[PET-OMat-S (machine-learned potential)] C1 Hf2 N3 Zr2 (P-6m2): unit cell volume (8 atoms) = 101.8 Å³
[r²SCAN] Ba4 O3 (P-43m): unit cell volume (Z = 1) = 222.6 Å³
[HSE] Os1 Rh8 Ru1 (P2/m): conventional cell volume = 134.9 Å³, number of formula units Z = 1
[r²SCAN+rVV10] CsRu2P2 (P4/mmm): volume of the unit cell = 109.0 Å³, number of atoms in the cell = 5
[TM] Bi1 Br6 Cs1 Sn1 (P312): volume of the unit cell = 386.3 Å³, number of atoms in the cell = 9
[HSE] Mo4 V1 (R-3m): unit-cell volume (hexagonal axes, 15 atoms) = 223.4 Å³
[bond-order (force field)] Cd2SeTe (P3m1): cell volume V = 122.7 Å³, number of formula units Z = 1
[PET-MAD-S 1.6 (machine-learned potential)] ordered TaW₁.₅Mo₀.₅N₃ (Amm2): conventional cell volume (24 atoms) = 248.2 Å³
[PET-OMat-S (machine-learned potential)] Al1 Ga3 P1 Sb3 (R3m): unit cell volume (hexagonal axes) = 662.3 Å³, number of formula units Z = 3, volume per atom = 27.59 Å³
[r²SCAN] Ba2 Er1 O6 P1 (Fm-3m): unit cell volume (40 atoms) = 512.6 Å³, volume per atom = 12.82 Å³
[PET-OMAD-S (machine-learned potential)] Mo1 O9 Te2 (Cmmm): volume of the conventional unit cell = 369.6 Å³, number of atoms in the cell = 24
[r²SCAN] ordered Hf₀.₅Ti₀.₅Cu₂Al (P-6m2): unit-cell volume (8 atoms) = 115.2 Å³
[PBE+D3] ordered Al₀.₅In₀.₅ (P-6m2): cell volume V = 43.50 Å³, number of atoms in the cell = 2, volume per atom = 21.75 Å³
[r²SCAN0] NaHoF₄ (sodium holmium fluoride) (C2/m): cell volume (24 atoms) = 309.1 Å³
[r²SCAN+U] Fe1 Mg3 O4 (Pm-3m): volume of the unit cell (8 atoms) = 76.48 Å³
[GGA-PBE] NbN (Fm-3m): volume of the conventional unit cell (Z = 4) = 87.35 Å³
[PBE+D3(BJ)] Hf2S2SeTe (P3m1) (remark: doubtful): volume of the conventional unit cell = 145.1 Å³, number of formula units Z = 1
[r²SCAN] Ca1 O3 S1 Sr3 (Pm-3m): cell volume = 156.9 Å³, number of atoms in the cell = 8, volume per atom = 19.62 Å³
[r²SCAN] Ge1 Pt3 (Cmcm): unit cell volume = 252.8 Å³, number of atoms in the cell = 16
[HSE] Ge1 N1 O2 Sc1 (C2/m): cell volume V (Z = 4) = 237.8 Å³
[GGA-PBEsol] O7 Sb2 Sn2 (Fd-3m): cell volume = 1163 Å³, number of atoms in the cell = 88
[r²SCAN] Sb3 V1 Y1 (Pbcm): conventional cell volume = 486.2 Å³, number of atoms in the cell = 20
[GGA-PBEsol] Au1 Ba3 (R-3m): unit-cell volume (hexagonal axes) = 605.6 Å³, number of atoms in the cell = 12, volume per atom = 50.47 Å³
[MACE-MPA-0 (machine-learned potential)] Al1 Ga2 Li3 S3 Se3 (Cm): cell volume V = 428.6 Å³, number of formula units Z = 2
[optB88-vdW] SrCu2O2 (I41/amd): cell volume (20 atoms) = 296.8 Å³
[PET-MAD-S 1.6 (machine-learned potential)] Al1 F5 Na2 (Immm): unit cell volume (16 atoms) = 193.3 Å³, volume per atom = 12.08 Å³
[r²SCAN] Ba1 O5 Te1 Zn1 (C2/c): conventional cell volume = 461.1 Å³, number of atoms in the cell = 32
[revPBE+D3] Cs2 Sb1 (Pnma): cell volume V (Z = 8) = 1157 Å³
[r²SCANh] Cu5 Li1 S42 Si6 Y18 (R3): unit cell volume (hexagonal axes) = 4337 Å³, number of formula units Z = 3, volume per atom = 20.08 Å³
[LDA] La1 O2 Rb1 (R-3m): unit-cell volume (hexagonal axes, 12 atoms) = 224.0 Å³, volume per atom = 18.66 Å³
[r²SCAN] Ca2 Mn1 O3 (Immm): conventional cell volume = 153.7 Å³, number of atoms in the cell = 12, volume per atom = 12.81 Å³
[BEEF-vdW] Ag1 In4 Ni2 (R-3m): unit cell volume (hexagonal axes) = 448.7 Å³, number of formula units Z = 3, volume per atom = 21.37 Å³